First-principles data

Compound & Symmetry & Theory & Result \\
\hline
Tl$_4$AgPu$_3$S$_8$ & R-3m & r²SCAN+rVV10 & field gradient Vzz (Ag) 1.43 ×10²¹ V/m²; field gradient's asymmetry (Ag) 0.00 \\
Na$_4$SnTe$_4$ & P2$_1$2$_1$2$_1$ & r²SCAN+rVV10 & field gradient Vzz (Sn) 2.26 ×10²¹ V/m²; field gradient's asymmetry (Sn) 0.93 \\
Ti4AsTe5 & C2/m & r2SCAN & field gradient Vzz (As) -3.13 ×10²¹ V/m²; field gradient's asymmetry (As) 0.37; quadrupole coupling size (As) 23.5 MHz; highest NQR line (As) 12.0 MHz \\
Zr$_2$InSb$_3$ & P-4m2 & r2SCAN & field gradient Vzz (Zr) 1.48 ×10²¹ V/m²; field gradient's asymmetry (Zr) 0.35; quadrupole coupling size (Zr) 6.31 MHz; highest NQR line (Zr) 1.85 MHz; field gradient Vzz (In) -15.8 ×10²¹ V/m²; field gradient's asymmetry (In) 0.00 \\
PdAu$_3$Ga$_3$ & C2/m & r2SCAN & field gradient Vzz (Pd) -1.84 ×10²¹ V/m²; quadrupole coupling size (Pd) 29.4 MHz; highest NQR line (Pd) 8.81 MHz \\
Cs5ClF4 & C2/m & r²SCAN+rVV10 & field gradient Vzz (Cl) 0.72 ×10²¹ V/m²; field gradient's asymmetry (Cl) 0.34; quadrupole coupling size (Cl) 1.42 MHz; highest NQR line (Cl) 0.726 MHz \\
ScTaPd6 & P4/mmm & r2SCAN & field gradient Vzz (Sc) 0.35 ×10²¹ V/m²; field gradient's asymmetry (Sc) 0.00; quadrupole coupling size (Sc) 1.86 MHz; highest NQR line (Sc) 0.398 MHz \\
Nb$_3$Co$_8$Zn & R3m & r2SCAN & field gradient Vzz (Zn) 0.10 ×10²¹ V/m²; field gradient's asymmetry (Zn) 0.00; quadrupole coupling size (Zn) 0.303 MHz; highest NQR line (Zn) 0.091 MHz \\
CuCr$_4$O$_{12}$ & C2 & r²SCAN+U & field gradient Vzz (Cu) -13.2 ×10²¹ V/m²; field gradient's asymmetry (Cu) 0.04; quadrupole coupling size (Cu) 70.4 MHz; highest NQR line (Cu) 35.2 MHz \\
Rb2PdSe2 & Immm & r²SCAN+rVV10 & field gradient Vzz (Rb) 4.37 ×10²¹ V/m²; field gradient's asymmetry (Rb) 0.45; quadrupole coupling size (Rb) 14.1 MHz; highest NQR line (Rb) 7.29 MHz; field gradient Vzz (Se) -21.4 ×10²¹ V/m²; field gradient's asymmetry (Se) 0.19 \\
Sr$_2$PdAmO$_6$ & P2$_1$/c & r2SCAN & field gradient Vzz (Sr) -4.42 ×10²¹ V/m²; field gradient's asymmetry (Sr) 0.49; quadrupole coupling size (Sr) 32.6 MHz; highest NQR line (Sr) 5.32 MHz \\
Ba2Zn3Ga5 & Ibam & r2SCAN & field gradient Vzz (Ba) 3.98 ×10²¹ V/m²; field gradient's asymmetry (Ba) 0.05; quadrupole coupling size (Ba) 22.7 MHz; highest NQR line (Ba) 11.4 MHz \\
ThCdAsN & R-3m & r2SCAN & field gradient Vzz (As) 6.92 ×10²¹ V/m²; field gradient's asymmetry (As) 0.00; quadrupole coupling size (As) 52.0 MHz; highest NQR line (As) 26.0 MHz; field gradient Vzz (N) -1.58 ×10²¹ V/m²; field gradient's asymmetry (N) 0.00 \\
ZnCoFe$_4$O$_8$ & R3m & r²SCAN+U & field gradient Vzz (Zn) -0.76 ×10²¹ V/m²; field gradient's asymmetry (Zn) 0.00; quadrupole coupling size (Zn) 2.24 MHz; highest NQR line (Zn) 0.672 MHz; field gradient Vzz (Co) 0.20 ×10²¹ V/m²; field gradient's asymmetry (Co) 0.00 \\
Ag$_2$NiPdO$_4$ & P2/m & r²SCAN+U & field gradient Vzz (Ni) 3.64 ×10²¹ V/m²; field gradient's asymmetry (Ni) 0.15; quadrupole coupling size (Ni) 14.3 MHz; highest NQR line (Ni) 7.16 MHz \\
TlAgUS$_3$ & Cmcm & r²SCAN+rVV10 & field gradient Vzz (Tl) -4.90 ×10²¹ V/m²; field gradient's asymmetry (Tl) 0.45; field gradient Vzz (Ag) -7.34 ×10²¹ V/m²; field gradient's asymmetry (Ag) 0.01 \\